First-principles data

monoclinic Mg$_{2}$SbN$_{3}$ (#12) by r²SCAN => net magnetic moment μ 0.00 μ_B/atom